Simulation summary

Sb4TeSe5 (P21) was studied in r2SCAN+rVV10, where its unit-cell volume equals 591.0 Å³, its number of formula units Z equals 2 and its volume per atom equals 29.55 Å³.

TlSr2AsCl2 (#187) was studied in revPBE, where its unit-cell volume equals 213.1 Å³ and its number of atoms in the cell equals 6.

Within GGA-PBEsol, the yttrium boride Y2B (#166) is found to have a unit-cell volume (hexagonal axes) of 217.2 Å³ and a number of atoms in the cell of 9.

NiAs-type PtBi was studied in PET-MAD-S 1.6 (machine-learned potential), where its unit-cell volume equals 92.26 Å³ and its number of atoms in the cell equals 4.

Within SCAN, rock-salt TiN (#225) is found to have a unit-cell volume of 75.93 Å³, a number of formula units Z of 4 and a volume per atom of 9.491 Å³.

Within SCAN+rVV10, the Mo-Ni-Al compound MoNiAl (#187) is found to have a unit-cell volume of 39.93 Å³, a number of atoms in the cell of 3 and a volume per atom of 13.31 Å³.

Within r²SCAN, Y2Ni3GaGe4 (P-4m2) is found to have a unit-cell volume of 163.3 Å³ and a number of atoms in the cell of 10.

the gallium aluminum arsenide GaAl4As5 (#119) was studied in GGA-PBEsol, where its unit-cell volume equals 457.7 Å³ and its number of formula units Z equals 2.

Cs2LiAgBr4 (P4mm) was studied in GGA-PBEsol, where its unit-cell volume equals 266.8 Å³ and its number of atoms in the cell equals 8.

Within vdW-DF-cx, C49 HfSi2 (Cmcm) is found to have a unit-cell volume (Z = 4) of 194.6 Å³.

Within r²SCAN, GeF2 (#19) is found to have a unit-cell volume of 195.7 Å³ and a number of formula units Z of 4.

Within r²SCAN, the zinc aluminum sulfide ZnAl2S4 (#121) is found to have a unit-cell volume of 289.7 Å³ and a number of formula units Z of 2.

Within PBE+U, Rb2K2V2O5 (P21/c) is found to have a unit-cell volume (Z = 2) of 414.7 Å³.

Within r²SCAN, the zinc chromium nitride ZnCrN2 (#33) is found to have a unit-cell volume of 180.0 Å³ and a number of atoms in the cell of 16.

Within rigid-ion Morse (force field), Al2GeSiO7 (#8) is found to have a unit-cell volume of 226.4 Å³ and a number of formula units Z of 2.

the Ba-Zn-In compound Ba3Zn9In2 (#71) was studied in r²SCAN, where its unit-cell volume equals 653.2 Å³ and its number of atoms in the cell equals 28.

MoSTe (#160) was studied in LDA, where its unit-cell volume (hexagonal axes) equals 182.9 Å³ and its number of formula units Z equals 3.

Tl2Ge5S6 (#14) was studied in vdW-DF3-opt2, where its unit-cell volume equals 1202 Å³, its number of formula units Z equals 4 and its volume per atom equals 23.12 Å³.

the Au-Ag-Sn compound AuAg2Sn (#119) was studied in r²SCAN, where its unit-cell volume (8 atoms) equals 151.5 Å³.

the calcium copper nickel phosphide CaCuNiP2 (#119) was studied in BLYP, where its unit-cell volume (10 atoms) equals 158.6 Å³.

Within SevenNet-l3i5+D3(BJ) (machine-learned potential), ordered Sc0.5Al0.5N (#156) is found to have a unit-cell volume (4 atoms) of 49.13 Å³.

the magnesium chromium zirconium telluride MgCr2ZrTe5 (#156) was studied in r2SCAN+rVV10, where its unit-cell volume equals 1909 Å³ and its number of atoms in the cell equals 72.

Within r²SCAN, ordered PtSe0.5S0.5 (#69) is found to have a unit-cell volume of 644.4 Å³ and a number of atoms in the cell of 32.

the Zr-Mo compound Zr7Mo (#123) was studied in LDA, where its unit-cell volume equals 162.3 Å³, its number of formula units Z equals 1 and its volume per atom equals 20.28 Å³.